{"compound": "InSiTe3", "space_group": "No. 162", "method": "HSE06+SOC", "σa/τ (undoped, 600 K) [×10¹⁸ per Ω m s]": 0.0025, "σa/τ (undoped, 900 K) [×10¹⁸ per Ω m s]": 0.067, "c-axis electrical conductivity per relaxation time σ/τ of the undoped material at 600 K [×10¹⁸ per Ω m s]": 0.0018, "c-axis electrical conductivity per relaxation time σ/τ of the undoped material at 900 K [×10¹⁸ per Ω m s]": 0.056}
{"compound": "KMg4P3", "space_group": "No. 123", "method": "LDA", "formation enthalpy [eV/atom]": -0.65}
{"compound": "Fm-3m Ba2MgWO6(100)/F-43m SiGe(110) junction, coincidence cell 2", "method": "r²SCAN+rVV10 with HSE06 band edges", "VBM of Ba2MgWO6 relative to SiGe [eV]": -4.00, "CBM of Ba2MgWO6 relative to SiGe [eV]": -0.716}
{"compound": "NiPtO4", "space_group": "No. 109", "method": "r²SCAN+U", "size of the spin moment per nickel atom with spin-orbit interaction included [Bohr magnetons]": 1.32, "size of the spin moment per platinum atom with spin-orbit interaction included [Bohr magnetons]": 0.26, "total ms (with SOC) [μB per formula unit]": 2.15}
{"compound": "Tb6Co2Ga", "space_group": "No. 71", "method": "r2SCAN", "largest sphere-integrated spin magnetic moment (4f moments omitted) [Bohr magnetons]": 0.89}
{"compound": "AgCrF7", "space_group": "Pnma", "method": "r2SCAN", "formation enthalpy [eV/atom]": -2.04}
{"compound": "TeSe3O", "space_group": "No. 1", "method": "HSE06+SOC", "thermopower S (undoped, T = 900 K) [μV/K]": -302}
{"compound": "MgScInGa", "space_group": "No. 47", "method": "HSE06", "remark": "without LO-TO splitting", "highest Γ-point phonon frequency [1/cm]": 283}
{"compound": "MgMo4AlC2", "space_group": "P-6m2", "method": "MACE-MPA-0 (machine-learned potential)", "frequency of the lowest Γ-point optical mode (negative values denote imaginary frequencies) [1/cm]": 61.69}
{"compound": "TaMnB4", "space_group": "No. 191", "method": "r2SCAN", "formation enthalpy [eV/atom]": -0.52}
{"compound": "Ni6Pt2Sb", "space_group": "P-1", "method": "r2SCAN", "density of states at the Fermi energy [per eV per atom]": 0.99}
{"compound": "InSbTe3", "space_group": "No. 11", "system": "holes in the valence band", "method": "r²SCAN+SOC", "remark": "The undoped crystal's own electrons and holes change the coefficient by 10 μV/K or more up to 10²⁰ per cm³ at 300 K, up to 10²¹ at 600 K and up to 10²¹ at 900 K, and the second set's often at heavier doping and lower temperature too. Those values, of which some even have their sign reversed, hang on the overlap, and on giving electrons and holes the same relaxation time. r2SCAN can close a real gap. HSE06 gives these bands no gap", "S (300 K, doping 1e+18 cm⁻³) [μV/K]": 1, "S (300 K, doping 1e+19 cm⁻³) [μV/K]": 6, "S (300 K, doping 1e+20 cm⁻³) [μV/K]": 40, "S (300 K, doping 1e+21 cm⁻³) [μV/K]": 42}
{"compound": "Ni3Au3Te8", "space_group": "No. 166", "system": "Cu at the Au position (6-fold site), 1 in 6", "method": "HSE06", "density of states N(E) averaged over approximately EF ± 0.4 eV [states/eV per atom]": 0.505}
{"compound": "Ca2RhNiZn", "space_group": "Imm2", "system": "at 6 GPa", "method": "HISS", "computed E_gap [eV]": 0.00}
{"compound": "NaInCr2O8·2H2O", "space_group": "No. 12", "method": "r²SCAN shifted to the HSE06 gap", "refractive index at 589 nm normal to the bc plane": 1.97, "refractive index n along [010] at λ = 589 nm": 1.98, "refractive index at 589 nm for light polarized along c": 2.08}
{"compound": "Ni2Sb", "space_group": "P4/nmm", "method": "r2SCAN", "density of states at the Fermi level with spin-orbit coupling [per eV per atom]": 0.69}
{"compound": "ordered Mg0.5Hg0.25Zn0.25Se", "space_group": "No. 121", "system": "Hg vacancy", "method": "r²SCAN+rVV10 with HSE06 band edges", "E(-/2-) - E_VBM [eV]": 1.32, "E_CBM - E(-/2-) [eV]": 0.81}
{"compound": "Nb2MoCo", "space_group": "No. 123", "system": "+3.6% uniaxial strain along [001]", "method": "PBEsol+SOC", "density of states N(E) averaged over approximately EF ± 0.2 eV [states/eV per atom]": 0.913, "max. atomic spin moment ms [Bohr magnetons]": 1.103, "magnitude of the largest atomic orbital magnetic moment [Bohr magnetons]": 0.072}
{"compound": "dicobalt carbide", "space_group": "No. 58", "method": "r2SCAN", "average partial charge on cobalt by Bader partitioning [e]": 0.52, "average partial charge on carbon by Bader partitioning [e]": -1.03}
{"compound": "wurtzite aluminum antimonide", "space_group": "No. 186", "system": "O at the Sb position", "method": "HSE06", "remark": "further charges may be stable", "E(+/-) - E_VBM [eV]": 0.71, "E_CBM - E(+/-) [eV]": 0.93}
{"compound": "Cu3I2Cl", "space_group": "Imm2", "method": "r²SCAN+rVV10 shifted to the HSE06 gap", "computed E_onset − Eg [eV]": 0.08, "photon energy at which the direct absorption coefficient reaches 10 μm⁻¹ [eV]": 4.01, "direct optical absorption coefficient α at λ = 589 nm [per μm]": 0.00, "ideal solar cell efficiency for a 0.5 μm thick absorber with direct absorption only [%]": 11.3}
{"compound": "BaCu6As2", "space_group": "No. 123", "method": "r2SCAN", "reflectivity for light of wavelength 450 nm [%]": 41, "reflectivity for light of wavelength 550 nm [%]": 48, "reflectivity for light of wavelength 633 nm [%]": 47, "reflectivity for light of wavelength 650 nm [%]": 46}
{"compound": "Mg6Ge2Si", "space_group": "Immm", "system": "(013) surface", "method": "r2SCAN", "surface energy σ [J/m2]": 0.66}
{"compound": "P-3m1 Ho2O2Se(0001)/R-3m Bi2Te3(0001)", "method": "r²SCAN+rVV10", "ideal work of separation [J/m2]": 0.323, "smallest cross-interface atomic separation [Å]": 3.22, "interface dipole potential [eV]": 0.0885}
{"compound": "VRh2Pd", "space_group": "No. 123", "method": "PBEsol", "cell volume per atom [Å³ per atom]": 13.5}
{"compound": "Bi3In5S12", "space_group": "No. 12", "system": "(10-1) face, S termination above S and In", "method": "r2SCAN", "surface energy σ [J/m2]": 0.39}
{"compound": "CaFe2SiP", "space_group": "No. 107", "method": "r2SCAN", "density of states N(E) averaged over approximately EF ± 0.2 eV [states/eV per atom]": 0.732}
{"compound": "RhGa2", "space_group": "No. 63", "method": "r2SCAN", "reflectivity for light of wavelength 450 nm [%]": 50, "reflectivity for light of wavelength 550 nm [%]": 47, "reflectivity for light of wavelength 633 nm [%]": 45, "reflectivity for light of wavelength 650 nm [%]": 46}
{"compound": "Sr2NiO3F", "space_group": "No. 129", "method": "PET-OMat-S (machine-learned potential)", "cell volume per atom [Å³ per atom]": 14.0}
{"compound": "CrWMoO6", "space_group": "No. 163", "method": "r²SCAN+U", "formation enthalpy [eV/atom]": -2.19}
{"compound": "YScGe2O7", "space_group": "No. 5", "method": "r2SCAN", "Pugh's ductility index (B/G)": 2.90, "longitudinal sound velocity vL [km/s]": 6.64, "shear sound velocity [km/s]": 3.23, "average sound velocity [km/s]": 3.63, "Debye temp. [K]": 458, "lower limit of lattice thermal conductivity [W m⁻¹ K⁻¹]": 1.3}
{"compound": "I4_1/amd TaBO4(100)/P6_3/mmc YCuO2(11-20)", "method": "r²SCAN+rVV10", "ideal work of separation [J/m2]": 1.52, "smallest cross-interface atomic separation [Å]": 1.93, "interface dipole potential [eV]": 1.57}